Computed values

According to r2SCAN, Rb2BaOsO6 (R-3) has a total spin moment per formula unit of 0.00 μB.
At the PW91 level, orthorhombic FeMn2Ni12Pd (Pmmm, #47) (remark: another spin order may be lower) shows a total spin moment per formula unit of 16.11 μB.
According to PBE, cubic CrRe2Ti (Fm-3m, #225) has a total spin moment per formula unit of 0.00 μB.
At the PBEsol level, rutile molybdenum dioxide shows a total spin moment per formula unit of 1.85 μB.
According to r2SCAN+rVV10, Rb2Cu2PaSe4 (C2/m) has a total spin moment per formula unit of 0.00 μB.
According to r2SCAN, Ca2NdNbO6 (R3) (remark: 4f moments left out) has a total spin moment per formula unit of 0.00 μB.
At the r2SCAN level, rhombohedral S2ScSm (R-3m, #166) (remark: 4f moments left out) shows a total spin moment per formula unit of 0.00 μB.
At the r2SCAN level, Ti6N5 (C2/m) shows a total spin moment per formula unit of 0.00 μB.
At the r2SCAN+rVV10 level, trigonal Ba2KPd (P-3m1, #164) shows a total spin moment per formula unit of 0.00 μB.
At the r2SCAN level, orthorhombic AuNi2Sr2 (Immm, #71) shows a total spin moment per formula unit of 0.09 μB.
At the PBEsol level, tetragonal PuSi3 (P4/mmm, #123) shows a total spin moment per formula unit of 0.00 μB.
According to r2SCAN, Zr3CN2 (P63/mmc) has a total spin moment per formula unit of 0.00 μB.
At the HSE06 level, tetragonal BeTe (beryllium telluride) (P42/mnm, #136) shows a total spin moment per formula unit of 0.00 μB.
According to r2SCAN+U, tetragonal K2O7RaU2 (I4/mmm, #139) has a total spin moment per formula unit of 0.00 μB.
At the r2SCAN level, MgGeAs (Cmcm) shows a total spin moment per formula unit of 0.00 μB.
According to PBEsol, hexagonal CrHf2N (P63/mmc, #194) (remark: not the ground state) has a total spin moment per formula unit of 1.83 μB.